First-principles data

At the r2SCAN+rVV10 level, SiTeTh (space group No. 139) shows a net moment of 0.00 μB per formula unit.